Calculated properties

Q: What does DFT (r2SCAN) give for monoclinic cobalt nickel arsenide (CoNiAs₄) [P2/m]?
A: The elastic modulus c44 is 67.5 GPa, the elastic modulus c55 is 123 GPa, the elastic modulus c66 is 120 GPa, the elastic modulus c15 is 1.8 GPa, the elastic modulus c25 is 3.2 GPa and the elastic modulus c35 is -1.8 GPa.

Q: What does DFT (r2SCAN) give for ScFe3Rh4 [P4/mmm]?
A: The heat of formation is -0.4 eV per atom.